{"formula": "ScGaO3", "sg": "#155", "xc": "LDA", "cell volume (hexagonal axes, Z = 6) [Å³]": 313.1, "volume per atom [Å³]": 10.44}
{"formula": "HgCd4Se5", "sg": "#82", "xc": "PBEsol", "cell volume [Å³]": 567.8, "number of formula units Z": 2}
{"formula": "AgZn3SbO6", "sg": "#167", "xc": "PBEsol", "unit-cell volume (hexagonal axes, Z = 6) [Å³]": 815.3, "volume per atom [Å³]": 12.35}
{"formula": "VPdIr4", "sg": "#12", "xc": "MACE-MPA-0 (machine-learned potential)", "unit-cell volume (Z = 2) [Å³]": 171.1}
{"formula": "HfZr3Ti3In", "sg": "#156", "xc": "PBEsol", "unit cell volume (16 atoms) [Å³]": 318.1}
{"formula": "Nb6WMo5", "sg": "#71", "xc": "PBEsol", "unit cell volume (Z = 2) [Å³]": 390.9}
{"formula": "Sc2InN3", "sg": "#12", "xc": "MACE-MPA-0 (machine-learned potential)", "unit-cell volume [Å³]": 286.6, "number of formula units Z": 4, "volume per atom [Å³]": 11.94}
{"formula": "YSc2Al2N5", "sg": "#12", "xc": "PBEsol", "unit cell volume (40 atoms) [Å³]": 430.2}